{"compound": "CuAu(101)/RuO2(110) (rutile type)", "method": "r²SCAN+rVV10", "work of separation [J/m²]": 1.56, "work of adhesion (at most twice the metal's surface energy) [J/m²]": 1.56, "contact angle [degrees]": 84, "spacing [Å]": 1.60}
{"compound": "CuHg2AlTe4", "space_group": "I-42m", "method": "r²SCAN+rVV10", "formation energy [eV/atom]": -0.27}
{"compound": "RuLaBa2O6", "space_group": "R-3", "method": "PET-OMat-S+D3(BJ) (machine-learned potential)", "remark": "not the ground state", "lowest optical phonon at the zone centre (negative if imaginary) [cm⁻¹]": 28.54}
{"compound": "trirutile copper(II) tantalate", "method": "DFT (r2SCAN)", "magnetisation [T]": 0.11, "spin polarisation at Fermi level [%]": -100}
{"compound": "SnPd3Te", "space_group": "Pmc21", "method": "DFT (r2SCAN)", "absorption of a small sphere in water (400 to 700 nm) [μm²/μm³]": 22, "absorption of a small sphere in water (700 to 1350 nm) [μm²/μm³]": 4.9}
{"compound": "NiZnSr3O6", "space_group": "R-3c", "method": "r²SCAN+U shifted to the HSE06 gap", "refractive index at 589 nm (across c)": 2.22, "refractive index at 589 nm (along c)": 2.33}
{"compound": "PaLiKS3", "space_group": "Cmcm", "method": "DFT (r2SCAN)", "sizes of spin moments (with spin-orbit coupling, Pa) [μB]": 0.86}
{"compound": "Sn5RhLa3", "space_group": "P-62m", "method": "DFT (r2SCAN)", "states at the Fermi level [per eV per atom]": 0.73}
{"compound": "AlGaAgZr", "space_group": "Pmmm", "method": "DFT (r2SCAN)", "unscreened plasma energy of free electrons [eV]": 4.92, "least unscreened plasma energy over polarisations [eV]": 4.38, "lowest plasmon [eV]": 14.52, "sunlight absorbed by an opaque piece [%]": 46, "daylight through a 10 nm film [%]": 24, "width of hyperbolic range [eV]": 0.00}
{"compound": "FeSi (iron monosilicide)", "space_group": "Pm-3m", "system": "(111) face, half a layer of Fe termination above Si", "method": "DFT (r2SCAN)", "tensile surface stress averaged over directions [N/m]": 3.0}
{"compound": "Cu2CrSe4", "space_group": "I-42m", "system": "at 300 K", "method": "r²SCAN+rVV10", "median speed (heat carriers along the best direction) [km/s]": 1.4, "median lifetime (heat carriers along the best direction) [ps]": 21}
{"compound": "HfLiCsS3", "space_group": "Cmcm", "method": "DFT (r2SCAN)", "electron effective mass [m_e]": 0.58}
{"compound": "Sr3(AsO4)2 (tristrontium diarsenate)", "space_group": "R-3m", "method": "r²SCAN+rVV10", "magnetic moment [μB/atom]": 0.00}
{"compound": "Au2La6S", "space_group": "P21/c", "method": "DFT (r2SCAN)", "calculated band gap with spin-orbit coupling [eV]": 0.00}
{"compound": "WMo2Mn6", "space_group": "Fmmm", "method": "DFT (r2SCAN)", "remark": "doubtful", "mean distance from W to its 14 nearest neighbours [Å]": 2.823}
{"compound": "InGaZnO4 (indium gallium zinc oxide)", "space_group": "P2/m", "system": "vacant In site (Vac_In), an ordered alloy", "method": "PBE0", "metastable transition level above valence band (-1/-2) [eV]": 1.66}
{"compound": "(100)-oriented Zr3S surface", "space_group": "I-4", "system": "10.7 Å film", "method": "r²SCAN+SOC", "remark": "doubtful: it includes the strain energy of another functional's geometry", "surface energy [J/m2]": 1.74}
{"compound": "Lu4AsTe3", "space_group": "Cmmm", "method": "OFR2", "density of states within about 0.2 eV of the Fermi level [states/eV per atom]": 0.383}
{"compound": "C8H8Br4", "space_group": "P21/c", "method": "r²SCAN+rVV10", "gap slope with pressure [meV/GPa]": -30.7, "calculated gap slope with log volume [eV]": 0.39, "calculated least direct gap slope with log volume [eV]": 0.23, "hydrostatic bulk modulus [GPa]": 12.6}
{"compound": "PuS2 (plutonium disulfide)", "space_group": "P4/nmm", "method": "DFT (r2SCAN)", "magnetic moment [μB/atom]": 0.00}
{"compound": "AgAuAs2Te2", "space_group": "P-1", "method": "r²SCAN+rVV10", "formation energy [eV/atom]": -0.01}
{"compound": "(110)-oriented Cu2TeS3 surface", "space_group": "Cc", "system": "S termination above Te and CuS, from the bulk band edges", "method": "hybrid DFT (HSE06)", "surface ionization energy [eV]": 5.67}
{"compound": "In3Pt12W", "space_group": "P4/mmm", "method": "DFT (r2SCAN)", "plasma frequency [eV]": 2.45, "rms Fermi velocity [×10⁵ m/s]": 2.74, "resistivity times mean free path [×10⁻¹⁶ Ω m²]": 25.6, "lowest plasma frequency [eV]": 2.01, "highest plasma frequency [eV]": 2.65, "resistivity times mean free path along best axis [×10⁻¹⁶ Ω m²]": 21.8}
{"compound": "AuCu3-type Al3Pu", "system": "+4.5% biaxial strain in the (001) plane", "method": "DFT (PBEsol)", "volume [Å³/atom]": 19.7}
{"compound": "(114)-oriented Al2Ni8P surface", "space_group": "I4/mmm", "system": "no spin", "method": "DFT (r2SCAN)", "surface energy [J/m2]": 2.18}
{"compound": "Rh9WNb2", "space_group": "P4/mmm", "method": "DFT (r2SCAN)", "interband ε2 (3 eV)": 35, "interband ε2 (5 eV)": 8.5}
{"compound": "W2NbTaS8", "space_group": "P3m1", "system": "neutral Li at an interstitial site (Li_i), 36-atom cell, from the pure elements", "method": "rVV10", "formation energy [eV]": -1.10}
{"compound": "LaKSiS4", "space_group": "P21", "method": "r²SCAN+rVV10", "isochoric specific heat at 298 K [J/(g K)]": 0.462}
{"compound": "Cu3Si", "space_group": "Pm-3m", "method": "DFT (r2SCAN)", "reflectance (450 nm) [%]": 52, "reflectance (550 nm) [%]": 78, "reflectance (633 nm) [%]": 81, "reflectance (650 nm) [%]": 80}
{"compound": "BaBi2As2", "space_group": "R-3m", "method": "r²SCAN+rVV10", "field gradient Vzz (Ba) [×10²¹ V/m²]": 1.15, "field gradient's asymmetry (Ba)": 0.00, "quadrupole coupling size (Ba) [MHz]": 6.57, "highest NQR line (Ba) [MHz]": 3.28, "field gradient Vzz (Bi) [×10²¹ V/m²]": -46.9, "field gradient's asymmetry (Bi)": 0.00}
{"compound": "PdPtNi2GeSi", "space_group": "P4mm", "method": "MACE-MPA-0 (machine-learned potential)", "volume [Å³/atom]": 13.4}
{"compound": "ZnHoCsSe3", "space_group": "Cmcm", "system": "at 600 K", "method": "r²SCAN+rVV10", "frequency below which heat is carried (50%) [cm-1]": 39, "frequency below which heat is carried (90%) [cm-1]": 105}